DFT results

Within DFT-r2SCAN, TlAlP<sub>2</sub>S<sub>7</sub> (C2) is found to have an electron density of states mass of 0.97 m_e, an effective density of conduction states at 300 K of 2.4e+19 per cm³, a distance to the next conduction band of 0.38 eV, a hole mass of 1.7 m_e, a hole density of states mass of 2.2 m_e and an effective density of valence states at 300 K of 8.1e+19 per cm³. Ag<sub>8</sub>TiSe<sub>6</sub> (Pmn2<sub>1</sub>) was studied in DFT-r2SCAN, where its electron density of states mass equals 0.27 m_e, its effective density of conduction states at 300 K equals 3.4e+18 per cm³, its distance to the next conduction band equals 0.46 eV, its hole mass equals 1.0 m_e, its hole density of states mass equals 3.8 m_e and its effective density of valence states at 300 K equals 1.8e+20 per cm³.